[DFT (r2SCAN)] VRh (space group Cmmm): isochoric heat capacity (50 K) = 8.6 J/(mol K), isochoric heat capacity (100 K) = 27.4 J/(mol K), isochoric heat capacity (200 K) = 42.2 J/(mol K), isochoric heat capacity (298 K) = 46.2 J/(mol K), isochoric heat capacity (600 K) = 49.0 J/(mol K), isochoric heat capacity (1000 K) = 49.6 J/(mol K)
[DFT (r2SCAN)] CuMgP4O12 (space group C2/c): isochoric heat capacity (50 K) = 38 J/(mol K), isochoric heat capacity (100 K) = 108 J/(mol K), isochoric heat capacity (200 K) = 216 J/(mol K), isochoric heat capacity (298 K) = 283 J/(mol K), isochoric heat capacity (600 K) = 380 J/(mol K), isochoric heat capacity (1000 K) = 419 J/(mol K)
[DFT (r2SCAN)] BaP2O6 (space group P212121): isochoric heat capacity (50 K) = 34.2 J/(mol K), isochoric heat capacity (100 K) = 70.2 J/(mol K), isochoric heat capacity (200 K) = 116.1 J/(mol K), isochoric heat capacity (298 K) = 145.8 J/(mol K), isochoric heat capacity (600 K) = 191.7 J/(mol K), isochoric heat capacity (1000 K) = 210.6 J/(mol K)
[r2SCAN+U] Mg2FeTaO6 (space group R3): isochoric heat capacity (50 K) = 16 J/(mol K), isochoric heat capacity (100 K) = 60 J/(mol K), isochoric heat capacity (200 K) = 143 J/(mol K), isochoric heat capacity (298 K) = 186 J/(mol K), isochoric heat capacity (600 K) = 230 J/(mol K), isochoric heat capacity (1000 K) = 242 J/(mol K)
[DFT (r2SCAN)] RbZn4P3 (space group P4/mmm): isochoric heat capacity (50 K) = 72.0 J/(mol K), isochoric heat capacity (100 K) = 128.8 J/(mol K), isochoric heat capacity (200 K) = 173.6 J/(mol K), isochoric heat capacity (298 K) = 186.4 J/(mol K), isochoric heat capacity (600 K) = 196.0 J/(mol K), isochoric heat capacity (1000 K) = 198.4 J/(mol K)
[DFT (r2SCAN)] InSi23 (space group Pm-3n): isochoric heat capacity (50 K) = 70 J/(mol K), isochoric heat capacity (100 K) = 202 J/(mol K), isochoric heat capacity (200 K) = 398 J/(mol K), isochoric heat capacity (298 K) = 490 J/(mol K), isochoric heat capacity (600 K) = 569 J/(mol K), isochoric heat capacity (1000 K) = 588 J/(mol K)
[DFT (r2SCAN)] MoP2 (space group Cmc21): isochoric heat capacity (50 K) = 4.5 J/(mol K), isochoric heat capacity (100 K) = 23.1 J/(mol K), isochoric heat capacity (200 K) = 51.0 J/(mol K), isochoric heat capacity (298 K) = 62.1 J/(mol K), isochoric heat capacity (600 K) = 71.4 J/(mol K), isochoric heat capacity (1000 K) = 73.5 J/(mol K)
[r2SCAN+rVV10] rhombohedral antimony telluride (Sb2Te3) (space group R-3m): isochoric heat capacity (50 K) = 75.0 J/(mol K), isochoric heat capacity (100 K) = 108.0 J/(mol K), isochoric heat capacity (200 K) = 120.0 J/(mol K), isochoric heat capacity (298 K) = 122.5 J/(mol K), isochoric heat capacity (600 K) = 124.0 J/(mol K), isochoric heat capacity (1000 K) = 124.5 J/(mol K); vs experiment: heat capacity = 128.7 J/(mol K) (298.15 K)
[DFT (r2SCAN)] Ca6Sn2NF (space group Fm-3m): isochoric heat capacity (50 K) = 70 J/(mol K), isochoric heat capacity (100 K) = 151 J/(mol K), isochoric heat capacity (200 K) = 211 J/(mol K), isochoric heat capacity (298 K) = 230 J/(mol K), isochoric heat capacity (600 K) = 244 J/(mol K), isochoric heat capacity (1000 K) = 248 J/(mol K)
[DFT (r2SCAN)] MgSnTeO6 (space group P-31c): isochoric heat capacity (50 K) = 18.0 J/(mol K), isochoric heat capacity (100 K) = 55.8 J/(mol K), isochoric heat capacity (200 K) = 121.5 J/(mol K), isochoric heat capacity (298 K) = 162.0 J/(mol K), isochoric heat capacity (600 K) = 205.2 J/(mol K), isochoric heat capacity (1000 K) = 216.9 J/(mol K)
[DFT (r2SCAN)] BaMg(SO4)2 (space group R-3): isochoric heat capacity (50 K) = 38 J/(mol K), isochoric heat capacity (100 K) = 92 J/(mol K), isochoric heat capacity (200 K) = 156 J/(mol K), isochoric heat capacity (298 K) = 196 J/(mol K), isochoric heat capacity (600 K) = 257 J/(mol K), isochoric heat capacity (1000 K) = 281 J/(mol K)
[DFT (r2SCAN)] CsGa3 (space group I-4m2): isochoric heat capacity (50 K) = 47.2 J/(mol K), isochoric heat capacity (100 K) = 77.6 J/(mol K), isochoric heat capacity (200 K) = 92.8 J/(mol K), isochoric heat capacity (298 K) = 96.4 J/(mol K), isochoric heat capacity (600 K) = 98.8 J/(mol K), isochoric heat capacity (1000 K) = 99.6 J/(mol K)
[r2SCAN+rVV10] EuAl2Cl8 (space group P2/c): isochoric heat capacity (50 K) = 97 J/(mol K), isochoric heat capacity (100 K) = 167 J/(mol K), isochoric heat capacity (200 K) = 223 J/(mol K), isochoric heat capacity (298 K) = 246 J/(mol K), isochoric heat capacity (600 K) = 266 J/(mol K), isochoric heat capacity (1000 K) = 272 J/(mol K)
[r2SCAN+U] BaMn(PO4)2 (space group P-3): isochoric heat capacity (50 K) = 31 J/(mol K), isochoric heat capacity (100 K) = 80 J/(mol K), isochoric heat capacity (200 K) = 152 J/(mol K), isochoric heat capacity (298 K) = 197 J/(mol K), isochoric heat capacity (600 K) = 259 J/(mol K), isochoric heat capacity (1000 K) = 283 J/(mol K)
[DFT (r2SCAN)] BiCu2O4 (space group I4_1/a): isochoric heat capacity (50 K) = 28.0 J/(mol K), isochoric heat capacity (100 K) = 64.4 J/(mol K), isochoric heat capacity (200 K) = 115.5 J/(mol K), isochoric heat capacity (298 K) = 140.7 J/(mol K), isochoric heat capacity (600 K) = 164.5 J/(mol K), isochoric heat capacity (1000 K) = 170.8 J/(mol K)
[DFT (r2SCAN)] SrMgP3O2N5 (space group P2_1/c): isochoric heat capacity (50 K) = 22 J/(mol K), isochoric heat capacity (100 K) = 62 J/(mol K), isochoric heat capacity (200 K) = 132 J/(mol K), isochoric heat capacity (298 K) = 180 J/(mol K), isochoric heat capacity (600 K) = 252 J/(mol K), isochoric heat capacity (1000 K) = 280 J/(mol K)